Calculated properties

Task: estimate the r2SCAN+rVV10 result for LaAlBr (space group R-3m).
Answer: unit-cell volume (hexagonal axes) 544.5 Å³ and number of formula units Z 6

Q: What does r2SCAN give for Tm<sub>2</sub>Co<sub>3</sub>Si<sub>5</sub> (space group C2/c, No. 15)?
A: The cell volume V is 570.0 Å³ and the number of atoms in the cell is 40.

Task: estimate the r2SCAN result for C15 YFe<sub>2</sub> (space group Fd-3m, No. 227).
Answer: unit-cell volume (Z = 8) 398.9 Å³ and volume per atom 16.62 Å³

Q: What does r2SCAN give for SrMoF<sub>6</sub> (space group Fm-3m, No. 225)?
A: The unit cell volume is 666.5 Å³ and the number of atoms in the cell is 32.

Q: What does r2SCAN give for Ca<sub>6</sub>As (space group R-3m, No. 166)?
A: The unit-cell volume (hexagonal axes) is 872.1 Å³ and the number of atoms in the cell is 21.

Task: estimate the LDA result for Ag<sub>3</sub>CuS<sub>2</sub> (space group R-3m, No. 166).
Answer: volume of the unit cell (hexagonal axes) 406.4 Å³ and number of formula units Z 3

Q: What does r2SCAN+rVV10 give for Sn2As2Te5 (space group P-3m1)?
A: The unit cell volume (9 atoms) is 265.1 Å³.

Q: What does PET-OMat-S (machine-learned potential) give for Ba<sub>2</sub>CdBi<sub>2</sub> (space group Cmc2<sub>1</sub>, No. 36)?
A: The cell volume is 826.9 Å³ and the number of atoms in the cell is 20.

Q: What does r2SCAN+U give for LiMnFeO<sub>4</sub> (space group Imma, No. 74)?
A: The cell volume is 283.1 Å³ and the number of atoms in the cell is 28.

Q: What does r2SCAN give for Ba<sub>2</sub>Ga<sub>2</sub>O<sub>5</sub> (space group Imma, No. 74)?
A: The unit cell volume is 519.7 Å³ and the number of atoms in the cell is 36.

Task: estimate the r2SCAN result for HfSF<sub>2</sub> (space group P4/mmm, No. 123).
Answer: unit cell volume 82.62 Å³ and number of formula units Z 1

Q: What does r2SCAN give for Y<sub>3</sub>Sc<sub>2</sub>Cu<sub>3</sub> (space group Immm, No. 71)?
A: The cell volume V is 348.3 Å³ and the number of formula units Z is 2.

Task: estimate the MS1 result for FeCoNi<sub>2</sub> (space group P4/mmm, No. 123).
Answer: unit cell volume (4 atoms) 43.17 Å³

Task: estimate the PET-OMat-S (machine-learned potential) result for monoclinic CdZn3SeSTe2 (space group Cm).
Answer: unit cell volume 433.9 Å³, number of formula units Z 2 and volume per atom 27.12 Å³

Task: estimate the HSE06 result for KBa7Cu4(AsO4)7(SO4) (space group Pm).
Answer: unit cell volume (Z = 1) 898.0 Å³

Q: What does Buckingham (force field) give for TiO2-II (space group Pbcn)?
A: The cell volume (Z = 4) is 120.1 Å³ and the volume per atom is 10.01 Å³.